| Formula | Space group | Functional | Remark | Result |
|---|---|---|---|---|
| Ag3In2O4 | R-3m | DFT (r2SCAN) | - | volumetric mass density 7.89 g/cm³; decomposition energy ΔE_d (compound minus competing phases) 46 meV/atom; E_coh 3.81 eV per atom; N(E_F) 0.06 per eV per atom |
| amorphous Sn8Ge23Sb22Se47 | - | r2SCAN+rVV10 | a learned potential made the glass | gravimetric density 5.184 g/cm³; Young's modulus of elasticity 26.672 GPa; average number of nearest neighbors per atom 2.893; average bond length 2.610 Å; energy of formation ΔE_f -0.144 eV per atom |
| Ca2Pd4Ge3Sb | P-4m2 | DFT (r2SCAN) | - | volumetric mass density 7.09 g/cm³ |
| Zr3Nb11N | P4/mmm | DFT (r2SCAN) | - | volumetric mass density 8.08 g/cm³; E_coh 6.42 eV per atom; N(E_F) 1.223 per eV per atom |